Calculated properties

Within HSE06 hybrid DFT, the Mg(2p3/2) photoemission peak of tetragonal Ba2MgSi2O7 is found to have a binding energy relative to the valence band maximum of 46.88 eV.
Cs3LiSc2Cl9 (P-3m1) was studied in r2SCAN+rVV10, where its site-projected magnetic moment of Sc equals 0.33 Bohr magnetons.
Within HSE06 hybrid DFT, Ca4SbBr5 (I41/amd) is found to have a computed energy gap of 2.73 eV.
N-type carriers in Sr3Be2O5 (P21/c) was studied in r2SCAN+SOC, where its Seebeck coefficient at 900 K and a carrier concentration of 1e+18 cm⁻³ equals -538 μV K⁻¹, its Seebeck coefficient at 900 K and a carrier concentration of 1e+19 cm⁻³ equals -341 μV K⁻¹ and its Seebeck coefficient at 900 K and a carrier concentration of 1e+20 cm⁻³ equals -160 μV K⁻¹.
Within r2SCAN+rVV10, KLaTeS (R3m) is found to have an occupied Te 5s band center relative to the valence band maximum of -9.50 eV, a Te 5p orbital occupancy per atom of 4.8, an occupied Te 5p band center relative to the valence band maximum of -1.06 eV, a S 3p orbital occupancy per atom of 4.9 and an occupied S 3p band center relative to the valence band maximum of -2.08 eV.
Within r2SCAN+rVV10 and r2SCAN, W3Te4Se2 (P-6m2) is found to have a mean LO phonon frequency ωLO of 26 meV.
Zr4FeRh (I422) was studied in r2SCAN meta-GGA, where its N(EF) equals 0.98 per eV per atom.
The (101) surface of Cs3Ag (P21/m) was studied in r2SCAN meta-GGA, where its surface formation energy equals 0.06 J m-2.
Within DFT (PBEsol), FePd5 (P4/mmm) is found to have a crystal density of 11.51 g/cm3, a ⟨dNN⟩ of 2.658 angstrom, a lattice constant a of 2.709 angstrom, a cell parameter along the c axis of 11.55 angstrom and a mean bond length between the Pd site and its 12 nearest neighbours of 2.729 angstrom.
Within HSE12s, cinnabar CdTe (P3121) ([11-20]–[0001] shear strain: +1.2%) is found to have a computed Eg^dir of 1.141 eV and a median energy of optical excitations of 4.324 eV. When unstrained CdTe (F-43m) is measured, the band gap is 1.45 eV (bulk).
Within r2SCAN meta-GGA, Ca2Pd2Cu (C2/c) is found to have an E_form of -0.56 eV atom⁻¹.
Within HSE06 hybrid DFT, S on Hf's site in amorphous HfSiO4 (remark: this method missed its lab check; a learned potential made the glass) is found to have a standard deviation of the site distribution of vertical levels for the +1 to 0 transition, referenced to the valence band top of 0.14 eV and a standard deviation of the site distribution of vertical levels for the -1 to 0 transition, referenced to the valence band top of 0.54 eV.